Computed values

With r2SCAN meta-GGA, we obtain for Ca2GeO4 (Fddd) a ΔH_f of -2.78 eV atom⁻¹.

Calculations on NiCu2GeO4 (Fmm2) with r²SCAN+U yield a ΔH_f of -1.05 eV atom⁻¹.

Calculations on HgPbCs2O4 (C2) with r2SCAN meta-GGA yield a ΔH_f of -1.08 eV atom⁻¹.

Calculations on Ti3Te4 (R-3m) with PET-OMat-S (machine-learned potential) (remark: doubtful: it includes the strain energy of another functional's geometry) yield a ΔH_f of -0.52 eV atom⁻¹.

With r2SCAN meta-GGA, we obtain for Fe6AlGe (Cmmm) a ΔH_f of -0.13 eV atom⁻¹.

Calculations on ordered ScSe0.25S0.75 (Pm-3m) with r2SCAN meta-GGA yield a ΔH_f of -2.01 eV atom⁻¹.

Calculations on Cs3KAg2As2 (Pm) with r2SCAN meta-GGA yield a ΔH_f of -0.48 eV atom⁻¹.

Calculations on Cs2Cm2O5 (P2/m) with r2SCAN meta-GGA yield a ΔH_f of -2.44 eV atom⁻¹.